First-principles data

compound  space group  functional  result
cubic SrHfO$_{3}$  -  GGA-PBE  cell volume V (Z = 1) 71.83 Å³
Ca$_{4}$CdO$_{5}$  I4/m  r²SCAN  cell volume V (20 atoms) 271.8 Å³
Cu$_{8}$Li$_{5}$Zn  C2/m  GGA-PBEsol  cell volume V (28 atoms) 332.7 Å³
PbHf$_{5}$C$_{3}$Ge$_{3}$  P3m1  GGA-PBEsol  cell volume V (Z = 1) 236.9 Å³